tetragonal Co2ZrSi2 (No. 139) by DFT-PBEsol => conventional cell volume (10 atoms) 132.2 Å³, volume per atom 13.22 Å³
tetragonal BeCdSn2As4 (No. 121) by MACE-MPA-0 (machine-learned potential) => conventional cell volume 411.7 Å³, number of atoms in the cell 16
orthorhombic Sr2MnO3 (No. 31) by DFT (r2SCAN) => conventional cell volume (Z = 2) 187.0 Å³
monoclinic La3Au2Sn4 (No. 12) by hybrid DFT (HSE06) => conventional cell volume 501.9 Å³, number of atoms in the cell 18
rhombohedral Rh3S8 (No. 148) by DFT (r2SCAN) => conventional cell volume (hexagonal axes, 33 atoms) 551.4 Å³
BaSr3Cu2O4Se2 (I4mm) by hybrid DFT (HSE06) => conventional cell volume (24 atoms) 440.5 Å³
orthorhombic Al2Te3 (No. 44) by PET-OMAD-S (machine-learned potential) => conventional cell volume (Z = 2) 309.7 Å³
monoclinic Mg2ZrO4 (No. 12) by MACE-MPA-0 (machine-learned potential) => conventional cell volume 188.5 Å³, number of atoms in the cell 14
L21 HfRh2In by DFT (LDA) => conventional cell volume (16 atoms) 256.9 Å³
Sc3Ru2Rh (P-3m1) by DFT-PBEsol => conventional cell volume (6 atoms) 95.77 Å³, volume per atom 15.96 Å³
orthorhombic SrNiIn4 (No. 63) by DFT-PBEsol => conventional cell volume 547.4 Å³, number of formula units Z 4, volume per atom 22.81 Å³
orthorhombic Li4Ge3 (No. 71) by DFT (r2SCAN) => conventional cell volume 215.3 Å³, number of formula units Z 2
Pb2ZrTiO6 (P4mm) by DFT-PBE => conventional cell volume 142.7 Å³, number of atoms in the cell 10
monoclinic MnCo3B4 (No. 6) by DFT (r2SCAN) => conventional cell volume 62.56 Å³, number of atoms in the cell 8
Zn2SSe (P3m1) by PET-OMat-S (machine-learned potential) => conventional cell volume (4 atoms) 87.60 Å³
monoclinic Ti4CoAl3 (No. 8) by DFT (r2SCAN) => conventional cell volume (Z = 2) 245.5 Å³
rhombohedral Cs4CdSc2Cl12 (No. 166) by PET-MAD-S 1.6 (machine-learned potential) => conventional cell volume (hexagonal axes) 1706 Å³, number of formula units Z 3
monoclinic Ba2YAg5S6 (No. 12) by DFT (r2SCAN) => conventional cell volume (28 atoms) 651.8 Å³
rhombohedral Ga7AlAs7Bi (No. 160) by r2SCAN+D3(BJ) => conventional cell volume (hexagonal axes) 1128 Å³, number of atoms in the cell 48, volume per atom 23.49 Å³
orthorhombic KCuF4 (No. 63) by DFT (r2SCAN) => conventional cell volume (Z = 4) 345.4 Å³
hexagonal Fe6Ga2B (No. 189) by DFT (r2SCAN) => conventional cell volume 104.3 Å³, number of formula units Z 1
tetragonal Ag2GaAlSe4 (No. 121) by hybrid DFT (HSE06) => conventional cell volume (16 atoms) 398.7 Å³
orthorhombic NiPt5Zn2 (No. 55) by DFT (r2SCAN) => conventional cell volume 228.0 Å³, number of atoms in the cell 16
trigonal Ti2O3 (No. 164) by DFT-PBE => conventional cell volume (5 atoms) 58.82 Å³